Computed values

When La2FeGa3 intermetallic (space group P63/mmc) is calculated with r2SCAN, the net magnetic moment is 0.00 μB/formula unit.

When tetrataenite (NiFe) is calculated with r2SCAN, the net magnetic moment is 3.52 μB/formula unit.

When TlHgF3 (thallium mercury fluoride) (space group Pnma) is calculated with r2SCAN, the net magnetic moment is 0.00 μB/formula unit.

When Ti2TaVO8 (space group P1) is calculated with r2SCAN (remark: another spin order may be lower), the net magnetic moment is 2.00 μB/formula unit.

When Na4Fe3F12 (space group P1) is calculated with r2SCAN+U, the net magnetic moment is 6.00 μB/formula unit.

When Tb2NiIr intermetallic (space group Pmc21) is calculated with r2SCAN (remark: 4f moments left out), the net magnetic moment is 0.00 μB/formula unit.

When HgIn intermetallic (space group P4/mmm) is calculated with r2SCAN+rVV10, the net magnetic moment is 0.00 μB/formula unit.

We ran r2SCAN on Zr4CuAl7 intermetallic (space group R-3m) and found that its net magnetic moment is 0.00 μB/formula unit.

When Mn2Ga2AlIn intermetallic (space group Cm) is calculated with PBEsol (remark: another spin order may be lower), the net magnetic moment is 2.76 μB/formula unit.

We ran rev-vdW-DF2 on BaMn2Sb2 (barium manganese antimonide) (space group I4/mmm) (remark: in its own antiferromagnetic order) and found that its net magnetic moment is 0.00 μB/formula unit.

When NaBaPt intermetallic (space group P63/mmc) is calculated with PBE, the net magnetic moment is 0.00 μB/formula unit.

We ran PBEsol on lanthanum manganite (space group Pnma) and found that its net magnetic moment is 3.86 μB/formula unit.